Simulation summary

[DFT (PBEsol)] HgZn2Co3Zr3 (space group Amm2): cell volume V (18 atoms) = 279.8 Å³
[PET-OMAD-S+D3(BJ) (machine-learned potential)] In4PAs3 (space group Amm2): volume of the conventional unit cell = 426.7 Å³, number of formula units Z = 2
[r²SCAN+U] ScNi2Ac3O9 (space group P-3m1): unit-cell volume = 186.4 Å³, number of formula units Z = 1, volume per atom = 12.43 Å³
[HSE06 hybrid DFT] Lu2NaHF6 (space group C2/m): unit cell volume = 1017 Å³, number of atoms in the cell = 80, volume per atom = 12.71 Å³
[revTPSS] Sc2CdS4 (space group Fd-3m): unit cell volume (Z = 8) = 1257 Å³
[DFT (PBEsol)] ZrMnF6 (space group R-3): volume of the unit cell (hexagonal axes) = 414.5 Å³, number of atoms in the cell = 24
[DFT (PBEsol)] AlBaLiF6 (space group P312): volume of the unit cell (9 atoms) = 124.8 Å³
[HSE06 hybrid DFT] Na2Rb3CsAs2 (space group P3m1): unit-cell volume = 302.2 Å³, number of formula units Z = 1
[r2SCAN meta-GGA] Cu2Ni13Ge5 (space group P4/m): conventional cell volume (20 atoms) = 223.2 Å³
[HSE06 hybrid DFT] In4PAsSb2 (space group P3m1): volume of the conventional unit cell (8 atoms) = 247.4 Å³
[BEEF-vdW] Nb3W2 (space group C2/m): unit cell volume (Z = 4) = 344.6 Å³
[r²SCAN+rVV10] NiInSb (space group F-43m): unit-cell volume (Z = 4) = 237.4 Å³
[r²SCAN0] BiLaNa2S4 (space group P2/m): conventional cell volume (Z = 1) = 196.2 Å³
[r2SCAN meta-GGA] Cu2Te2Se (space group P-1): volume of the unit cell = 243.8 Å³, number of atoms in the cell = 10, volume per atom = 24.38 Å³
[r²SCAN+rVV10] WAl2As4 (space group P1): unit cell volume (70 atoms) = 1413 Å³
[r2SCAN meta-GGA] Sc5SiSeS3 (space group Cm): cell volume V (Z = 2) = 376.8 Å³
[r2SCAN meta-GGA] In2GaAlAs4 (space group Cm): conventional cell volume = 409.3 Å³, number of formula units Z = 2, volume per atom = 25.58 Å³
[DFT (PBEsol)] ordered AlP0.5As0.5 (space group P-6m2): volume of the unit cell (4 atoms) = 67.64 Å³
[PBE+D3(BJ)] SnCaCu2Se4 (space group I-42m): volume of the conventional unit cell (Z = 2) = 409.2 Å³
[rVV10] C5H10N10O2 (space group P-1) (remark: doubtful: the cell isn't fully relaxed): unit-cell volume (54 atoms) = 547.9 Å³
[HSE12s] PtIr2Zr (space group P4/mmm): unit cell volume (Z = 1) = 61.46 Å³, volume per atom = 15.37 Å³
[r2SCAN meta-GGA] Cd2Pd (space group P4/mmm): cell volume = 64.65 Å³, number of atoms in the cell = 3, volume per atom = 21.55 Å³
[DFT (PBEsol)] PdKRbBr4 (space group Pmmm): unit cell volume = 243.0 Å³, number of formula units Z = 1
[r2SCAN meta-GGA] AlNaS2 (space group R-3m): volume of the unit cell (hexagonal axes, Z = 3) = 214.7 Å³
[PET-OMat-S (machine-learned potential)] Bi2HgCdAs2 (space group Pm): conventional cell volume = 171.2 Å³, number of formula units Z = 1, volume per atom = 28.53 Å³
[r2SCAN meta-GGA] OsLi4O5 (space group P-1): unit-cell volume (Z = 2) = 171.4 Å³
[SevenNet-0 (machine-learned potential)] AlGaScInSe6 (space group R3): volume of the unit cell (hexagonal axes) = 706.9 Å³, number of formula units Z = 3, volume per atom = 23.56 Å³
[MACE-MPA-0 (machine-learned potential)] Y3CoNi2 (space group P4/mmm): unit cell volume = 116.2 Å³, number of formula units Z = 1, volume per atom = 19.36 Å³
[r2SCAN meta-GGA] La4LiKGe2Te3 (space group P3m1): unit cell volume = 372.0 Å³, number of formula units Z = 1, volume per atom = 33.82 Å³
[r²SCAN+rVV10] paraelectric SbSI: unit cell volume = 360.8 Å³, number of atoms in the cell = 12, volume per atom = 30.07 Å³
[r²SCAN+rVV10] zinc blende CdS: volume of the unit cell = 200.3 Å³, number of atoms in the cell = 8
[HSE06 hybrid DFT] SrGeN2 (space group P2_1/c): cell volume = 243.0 Å³, number of atoms in the cell = 16, volume per atom = 15.19 Å³